First-principles data

r²SCAN+rVV10 gives amorphous Si28.5Ca14.7O27.3N29.6 (remark: a learned potential made the glass) a κ_min (Cahill-Pohl, 300 K) of 1.2 W/mK, a high-temperature amorphous limit of thermal conductivity (Cahill–Pohl) of 1.5 W/mK, a longitudinal sound speed cL of 7.09 km/s and a shear wave velocity of 3.99 km/s. r²SCAN+rVV10 predicts that amorphous Ti25.3Hf6.5Ba2.4O65.9 (remark: a learned potential made the glass) has a κ_min (Cahill-Pohl, 300 K) of 1.1 W/mK, a high-temperature amorphous limit of thermal conductivity (Cahill–Pohl) of 1.2 W/mK, a longitudinal sound speed cL of 5.57 km/s and a shear wave velocity of 2.91 km/s. r²SCAN+rVV10 gives amorphous Hf21.8Si8.5Y6.7O47.9N15.1 (remark: a learned potential made the glass) a κ_min (Cahill-Pohl, 300 K) of 0.93 W/mK, a high-temperature amorphous limit of thermal conductivity (Cahill–Pohl) of 1.0 W/mK, a longitudinal sound speed cL of 5.08 km/s and a shear wave velocity of 2.62 km/s. r²SCAN+rVV10 gives amorphous SiB0.5C3.562N1.188 (2.788 g/cc) (remark: a learned potential made the glass; the alloy has partly unmixed) a κ_min (Cahill-Pohl, 300 K) of 1.8 W/mK, a high-temperature amorphous limit of thermal conductivity (Cahill–Pohl) of 3.2 W/mK, a longitudinal sound speed cL of 11.6 km/s and a shear wave velocity of 6.64 km/s. r²SCAN+rVV10 predicts that amorphous SiN:H (57 at.% Si, 17 at.% N and 26 at.% H, 2.243 g/cc) (remark: a learned potential made the glass) has a κ_min (Cahill-Pohl, 300 K) of 1.2 W/mK, a high-temperature amorphous limit of thermal conductivity (Cahill–Pohl) of 1.5 W/mK, a longitudinal sound speed cL of 7.32 km/s and a shear wave velocity of 4.11 km/s. r²SCAN+rVV10 gives a-Si0.37Sb0.2Te0.43 (remark: a learned potential made the glass; its conductivities tend to be high) a κ_min (Cahill-Pohl, 300 K) of 0.30 W/mK, a high-temperature amorphous limit of thermal conductivity (Cahill–Pohl) of 0.31 W/mK, a longitudinal sound speed cL of 2.64 km/s and a shear wave velocity of 1.47 km/s.